r2SCANh gives LiNbO₂F₂ (No. 7) a calculated least direct gap of 4.65 eV and a density of 4.15 g/cm³.

r2SCAN predicts that the (0001) face of barium nickel cobalt oxide BaNiCo₃O₈ (No. 166) (terminated by half a layer of Ba, with 4 O beneath) has an outer atoms move out from slab middle (Ba) of -0.38 Å.

r2SCAN predicts that TiRh5Zn4 (P4/mmm) has a bulk modulus of 199 GPa.

r2SCAN shifted to the HSE06 gap gives the mercury cadmium zinc sulfide Hg₂CdZnS₄ (No. 121) a calculated onset above band gap of 0.03 eV, an onset of direct absorption at 10 per μm of 2.67 eV, a direct absorption at 589 nm of 6.8 per μm and an efficiency of an ideal solar cell 0.5 μm thick by direct absorption of 31.9 %.

HSE06 predicts that a random solid solution of Sb₂S₀.₇₅Se₂.₂₅ (No. 62) has a calculated band gap with spin-orbit coupling of 1.50 eV, a calculated least direct gap of 1.69 eV and a calculated gap bowing of 0.15 eV.

r2SCAN+rVV10 gives a-Hf-La-Zr-O (cation ratio Hf:La:Zr = 61:31:8) (remark: a learned potential made the glass) a harmonic heat capacity (100 K) of 0.133 J/(g K), a harmonic heat capacity (150 K) of 0.194 J/(g K), a harmonic heat capacity (200 K) of 0.239 J/(g K), a harmonic heat capacity (250 K) of 0.272 J/(g K), a harmonic heat capacity (300 K) of 0.296 J/(g K) and a harmonic heat capacity (400 K) of 0.325 J/(g K).

r2SCAN gives the Ti-Nb-Mo compound TiNb₂Mo (No. 123) an electrons per atom (filled shells, Ti 3d) of 2.8, a band centre from the Fermi level (filled shells, Ti 3d) of -1.16 eV, an electrons per atom (filled shells, Nb 4d) of 4.3, a band centre from the Fermi level (filled shells, Nb 4d) of -1.81 eV, an electrons per atom (filled shells, Mo 4d) of 5.3 and a band centre from the Fermi level (filled shells, Mo 4d) of -2.03 eV.

r2SCAN predicts that ZnAlPS (No. 160) (T/K = 600) has a frequency below which heat is carried (50%) of 56 cm-1 and a frequency below which heat is carried (90%) of 170 cm-1.

r2SCAN+rVV10 predicts that the calcium rhenium bromide CaReBr₆ (No. 148) has a volume of 29.0 Å³/atom.

r2SCAN+rVV10 gives (O2)RhF6 (P-1) an elastic constant (C11) of 30.7 GPa, an elastic constant (C12) of 8.6 GPa, an elastic constant (C13) of 8.1 GPa, an elastic constant (C22) of 29.6 GPa and an elastic constant (C33) of 32.2 GPa.

HSE06 predicts that the manganese vanadium sulfide MnVS₄ (No. 12) has a calculated gap of one spin of 1.24 eV.

r2SCAN+rVV10 gives cubic Li₂Te (111)/orthorhombic BaMgF₄ (010) a work of separation of 0.61 J/m², a shortest distance across of 1.85 Å and an interface dipole of 0.55 eV.

vdW-DF-cx predicts that the Ta-Nb-In compound Ta₂NbIn (No. 123) has a volume of 18.5 Å³/atom.

r2SCAN gives LaGeSi (No. 71) an absorption of a small sphere in water (400 to 700 nm) of 16 μm²/μm³ and an absorption of a small sphere in water (700 to 1350 nm) of 5.6 μm²/μm³.

PBEsol predicts that the Zr-In-Ga compound ZrIn₂Ga (No. 123) has an elastic constant C13 of 68.22 GPa, an elastic constant C33 of 124.7 GPa, an elastic constant C44 of 45.77 GPa, a Drude plasma energy (mean over directions) of 5.416 eV, a Drude plasma energy (in the basal plane) of 5.556 eV and a Drude plasma energy (along c) of 5.123 eV.

r2SCAN predicts that the Y-Ir-Ag compound Y₅Ir₂Ag (No. 140) has a states at the Fermi level of 0.65 per eV per atom.